Pd2NbTa (Pmmm)
functional: r2SCAN
cell volume per atom: 16.1 A^3/atom